Boltzmann equation in r²SCAN run on tetragonal Ag2ZnSiTe4 in I-4, tetragonal finished: ratio of coherence conductivity κ_c to total lattice thermal conductivity κ_L at 300 K (BTE with the r2SCAN functional) = 6.85 %, r2SCAN Boltzmann-transport lattice thermal conductivity anisotropy (highest/lowest direction) at 300 K = 1.06, minimum over directions of the lattice thermal conductivity κ_l at 300 K from r2SCAN Boltzmann transport = 1.21 W/m·K, average phonon linewidth-to-frequency ratio at 300 K from the Boltzmann transport equation with r2SCAN = 3.76 %, average lattice thermal conductivity at 300 K (r2SCAN) = 1.26 W/m·K
DFT (r2SCAN) run on Sr2IrSi2 in C2/m finished: shear elastic modulus = 37.5 GPa, elastic modulus (E) = 91.7 GPa, Poisson's ratio = 0.22, crystallographic density D_x = 5.89 g/cc, B = 51.2 GPa, Ranganathan–Ostoja-Starzewski anisotropy index = 0.94
r²SCAN + SOC run on CdZnSn2Sb4 in I-4, holes (remark: The undoped crystal's own electrons and holes change the coefficient by 10 μV/K or more up to 10¹⁹ per cm³ at 300 K, up to 10¹⁹ at 600 K and up to 10²⁰ at 900 K, and the second set's often at heavier doping and lower temperature too. Those values, of which some even have their sign reversed, hang on the gap, and on giving electrons and holes the same relaxation time. r2SCAN usually makes a gap too narrow) finished: largest ratio of power factor to scattering time at 300 K with a thermopower of at least 100 μV/K in magnitude = 3.5 ×10¹⁰ W/(m K² s), largest ratio of power factor to scattering time at 600 K with a thermopower of at least 100 μV/K in magnitude = 13 ×10¹⁰ W/(m K² s), largest ratio of power factor to scattering time at 900 K with a thermopower of at least 100 μV/K in magnitude = 32 ×10¹⁰ W/(m K² s)
DFT (PBEsol) run on tetragonal Cs2NaTaSe4 in I-42m, tetragonal finished: E_f = -1.1 eV per atom
DFT (r2SCAN) run on hexagonal Zr5BSb3 in P63/mcm, hexagonal finished: bulk elastic modulus = 125 GPa
DFT (r2SCAN) run on SrC2-II finished: Fröhlich polaron constant α of conduction electrons = 2.41, electron-polaron binding energy E_b = 106 meV, polaron-renormalized electron effective mass = 0.86 mₑ, hole Fröhlich coupling constant = 6.48, mean polar LO phonon energy = 43 meV
r²SCAN with HSE06 band edges run on ZnGa2Se4 in P-42m, interstitial Se (remark: further charges may be stable) finished: zero-phonon line for electron capture in charge state +2 = 1.53 eV, d_FC (electron capture, initial charge state +2) = 1.13 eV
r²SCAN+DMFT at 600 K with a fixed double counting, paramagnetic run on orthorhombic YFeAl in Imma, orthorhombic, double counting: fixed, bands: r2scan, kelvin: 600 finished: DMFT bandgap E_g in the PM phase = 0.0 eV